First-principles data

compound  symmetry  theory  volume of the unit cell (18 atoms) [Å³]
Mn4CuSbTe3  Cm  r2SCAN+rVV10  460.8